First-principles data

| formula | symmetry | case | method | remark | result |
|---|---|---|---|---|---|
| CuO$_2$Rb$_5$Te | P4/mmm | - | r²SCAN+rVV10 | - | energy separation ΔE to the next valence band 0.00 eV |
| Bi$_3$S$_6$Sc | P2$_1$/m | - | r²SCAN+rVV10 | - | stiffness coefficient c$_{46}$ 6.3 GPa |
| AsCu$_5$ | Cmme | - | r2SCAN | - | copper 3d occupation number per atom 9.8; centre of gravity of the occupied Cu 3d states with respect to the Fermi energy -3.28 eV; arsenic 4s occupation number per atom 1.8; centre of gravity of the occupied As 4s states with respect to the Fermi energy -11.65 eV; arsenic 4p occupation number per atom 4.1; centre of gravity of the occupied As 4p states with respect to the Fermi energy -4.88 eV |
| La$_2$Na$_3$PaSe$_6$ | C2/m | - | r²SCAN+rVV10 | - | mean atomic volume 27 Å³ per atom |
| BeSe$_4$Zn$_3$ | P$\bar{4}$3m | ε = +3% along [001], all other strain components zero | GLLB-SC | - | orientationally averaged effective hole mass (harmonic average) 0.363 m0 |
| AlAs$_2$Ga$_3$P$_2$ | R3m | - | r²SCAN+D4 | - | calculated direct band gap 1.629 eV |
| Cu6Zn3Sn3Se4S8 | Cm | - | r²SCAN shifted to the HSE06 gap | - | calculated absorption onset relative to the band gap 0.03 eV; direct optical absorption onset E$_{onset}$ at 10 μm⁻¹ 1.91 eV; coefficient of direct absorption for 589 nm light 16 per μm; ideal solar cell efficiency for a 0.5 μm thick absorber with direct absorption only 29.6 % |
| In$_3$LaNi$_2$ | P6/mmm | - | r2SCAN | - | density of states at the Fermi level 0.39 per eV per atom |
| CoGa$_4$IrSc$_2$ | Amm2 | (010) surface, 6.1 Å slab | HISS | - | calculated bandgap energy 0.0 eV |
| MnSc$_3$Se$_6$ | R3 | - | r2SCAN | - | manganese site moment 4.01 μ_B |
| HfNb$_2$Si$_6$ | C222 | - | PBEsol | - | θ$_D$ from elastic constants 608.6 K |
| BaRhSn2 | Cmcm | - | r2SCAN | - | average Ba Bader charge 1.23 e; average Rh Bader charge -1.02 e; average Sn Bader charge -0.10 e |
| KCeAgS3 | Cmcm | - | r²SCAN+rVV10 | - | m$_e$*[100] 35 m0 |
| Na3FeCrV3O12 | Ia-3 | - | r2SCAN | - | K$_0$ 95 GPa |
| Mn$_9$Ta$_2$Zr | R$\bar{3}$m | - | r2SCAN | - | size of the spin moment per tantalum atom with spin-orbit interaction included 0.19 μ_B |
| AsPdV$_6$ | Pm$\bar{3}$ | - | r2SCAN | - | vanadium 3d occupation number per atom 4.0; centre of gravity of the occupied V 3d states with respect to the Fermi energy -1.65 eV; palladium 4d occupation number per atom 9.0; centre of gravity of the occupied Pd 4d states with respect to the Fermi energy -4.46 eV; arsenic 4s occupation number per atom 1.5; centre of gravity of the occupied As 4s states with respect to the Fermi energy -12.65 eV |
| Ba$_3$BiP | Pnma | - | r²SCAN and r²SCAN+rVV10 | - | optical permittivity ε$_{opt}$ 7.93; lattice contribution to the static dielectric constant 10.5; refractive index 2.82; n$_{max}$ − n$_{min}$ 0.109; sub-bandgap reflectance 0.226; electronic part of the polarisability (α$_{el}$) 36.0 Å³ per formula unit |
| ScZn$_2$ | Imma | - | r2SCAN | - | stiffness coefficient c$_{11}$ 182 GPa; stiffness coefficient c$_{12}$ 52.0 GPa; stiffness coefficient c$_{13}$ 44.1 GPa; stiffness coefficient c$_{22}$ 119 GPa; stiffness coefficient c$_{23}$ 64.9 GPa; stiffness coefficient c$_{33}$ 166 GPa |
| junction between KTaO3 and KNb0.75Ta0.25O3 grown on KNb0.75Ta0.25O3(001) | - | - | a dielectric-dependent hybrid + SOC | - | VBO (KTaO3 relative to KNb0.75Ta0.25O3) -0.157 eV; calculated energy gap of KTaO$_3$ 3.768 eV; calculated energy gap of KNb0.75Ta0.25O3 3.019 eV |
| YAg5Al2 | Immm | - | r2SCAN | - | (ρλ)_max (worst transport axis) 16.2 ×10⁻¹⁶ Ω m² |
| pyrochlore Dy$_2$O$_7$Sn$_2$ | - | - | HSE06 | 4f levels left out | calculated E$_g$^dir 4.54 eV; calculated E$_{gap}$ with SO coupling 4.52 eV; calculated E$_g$^dir (with SOC) 4.52 eV |
| Ba$_2$CuO$_6$U | I4/mmm | - | r2SCAN | - | energy above the ground-state hull 21 meV atom⁻¹; energy of cohesion 5.88 eV atom⁻¹; density ρ 7.51 g cm⁻³; E$_{form}$ (SOC) -2.859 eV atom⁻¹ |
| rhombohedral Bi$_2$Se$_3$ | - | - | r²SCAN + SOC | The undoped crystal's own electrons and holes change the coefficient by 10 μV/K or more up to 10¹⁸ per cm³ at 300 K, up to 10¹⁹ at 600 K and up to 10²⁰ at 900 K, and the second set's often at heavier doping and lower temperature too. Those values, of which some even have their sign reversed, hang on the gap, and on giving electrons and holes the same relaxation time. r2SCAN usually makes a gap too narrow. HSE06 gives these bands a gap of 0.09 eV | thermopower S (undoped, T = 300 K) -67 uV/K |
| NiPt$_2$ | Immm | - | r2SCAN | - | net spin moment 0.6 μB per atom |